Calculated properties

When La$_{2}$ScAu$_{3}$Al$_{4}$ (P$\bar{4}$m2, tetragonal) is calculated with r2SCAN, the avg. Bader charge (La) is 1.51 e, the avg. Bader charge (Sc) is 1.39 e, the avg. Bader charge (Au) is -2.67 e and the avg. Bader charge (Al) is 0.90 e. When RbAlBP$_{2}$O$_{8}$(OH) (P2$_{1}$/c, monoclinic) is calculated with r2SCAN, the bulk modulus is 54 GPa.